DFT results

When Au2MnGeS4 (I-4) is calculated with HISS, the V/N is 21.7 A^3/atom.